Simulation summary

We ran PBEsol on NiAu3InBi (P3m1) (remark: doubtful: it relaxed to a cell whose proportions differ from the given one's by over 8%) and found that its ΔEf is 0.05 eV atom⁻¹.

When HfTiMoRh (P4mm) is calculated with r²SCAN, the abs(CQ) for Mo is 4.92 MHz, the highest pure quadrupole resonance frequency of molybdenum is 1.48 MHz, the EFG tensor eigenvalue Vzz for Rh is -6.66 ×10²¹ V/m² and the EFG asymmetry parameter η at the Rh site is 0.00.

When rhombohedral NaAsF6 (R-3) is calculated with r²SCAN, the static εr is 3.5.

We ran r²SCAN on Sc8CAs3Te4 (R-3m) and found that its ε′(633 nm) is 7.8 and its imaginary part of the dielectric constant at a wavelength of 633 nm is 9.2.

We ran r2SCAN+rVV10 on Na (110) [Im-3m] on top of Ta2O5 (111) [C2/c] (remark: this method failed a lab check: work of separation) and found that its work of separation per unit area is 1.12 J m⁻².

We ran r²SCAN on LuY15O24 (C2) and found that its specific heat cv at 298 K is 0.425 J/g·K.

When rutile WO2 (P = 4.5 GPa) is calculated with LDA, the near-Fermi-level density of states (DOS, window half-width ≈ 0.2 eV) is 0.269 states/eV per atom.

We ran r2SCAN+SOC on B3P2N (P3m1) and found that its ΔEf is -0.34 eV atom⁻¹.

When LiFeHfTiO6 (R3) is calculated with HSE06, the calculated bandgap energy is 3.82 eV.

When C5H8Cu2N4 (Pna21) is calculated with r2SCAN+rVV10, the hole eff. mass (c direction) is 2.5 mₑ, the a-axis hole effective mass is 5.1 mₑ and the m*h,b is 17 mₑ.

When the (20-1) surface of La6Ir2Te3Se (C2/m) (ending in Te over Te and 3 La and, on the other side, ending in Te over 3 La) is calculated with r2SCAN+rVV10, the mean surface energy γ is 1.07 J m⁻² and the mean tensile surface stress averaged over in-plane directions is 0.0 N/m.

We ran PBEsol on Pb3GeO8 (P2) and found that its cell volume per atom is 12.6 A^3/atom.

When Ti4TaAg3 (P4/mmm) is calculated with r²SCAN, the minimum optical phonon frequency ω_min at the Γ point (imaginary modes negative) is 50.40 cm^-1.

We ran TASK on Ti3MoSi4 (Cmc21) and found that its near-Fermi-level density of states (DOS, window half-width ≈ 0.4 eV) is 0.526 states/eV per atom.

When WFeGe (F-43m) is calculated with r²SCAN, the elastic stiffness constant C11 is 391 GPa, the elastic stiffness constant C12 is 157 GPa and the elastic stiffness constant C44 is 120 GPa.

We ran r²SCAN on the (20-1) surface of MnCr2Se4 (C2/m) (top layer Se, then Cr, Se and Mn, from the bulk band edges) and found that its valence band maximum below the vacuum level is 5.47 eV.

We ran r2SCAN+U on Mg8VO9 (P-3m1) and found that its spin-spiral energy gain over the lowest collinear state is 10.5 meV per magnetic atom, its turn angle per unit length of the magnetic spiral is 806 ° per nm, its pitch length of the magnetic spiral is 4 Å and its departure from collinearity between the closest mutually rotated neighbouring moments in the spiral is 60 °.

When a-Si0.54Mg0.46O0.8N0.49 is calculated with r2SCAN+rVV10 (remark: a learned potential made the glass; this method failed its lab check; its conductivities tend to be low), the kAF (T = 100 K) is 0.527 W/m-K, the kAF (T = 150 K) is 0.796 W/m-K, the kAF (T = 200 K) is 0.987 W/m-K, the kAF (T = 250 K) is 1.12 W/m-K, the kAF (T = 400 K) is 1.34 W/m-K and the kAF (T = 500 K) is 1.42 W/m-K.

When Ca-site Li (Li_Ca) in Ca2Zr3O8 (C2/m) (optimal growth conditions for forming the defect) is calculated with r2SCAN with HSE06 band edges (remark: further charges may be stable), the defect formation energy at mid-gap is 0.88 eV.

We ran MACE-MPA-0 (machine-learned potential) on Cu2Pt3 (P-3m1) and found that its ΔEf is 0.12 eV atom⁻¹.

We ran HSE06 on NbW4Mo (C2/m) and found that its bulk modulus B is 300 GPa.

We ran vdW-DF3-opt1 on WRu8 (I4/mmm) and found that its calculated bandgap energy is 0.00 eV.

We ran r²SCAN on LaGd2Ni9 (R-3m) and found that its average vacancy-set energy is 0.74 eV.

When Zr5Sn3 (P63/mcm) is calculated with B3LYP, the cell volume per atom is 23.3 A^3/atom.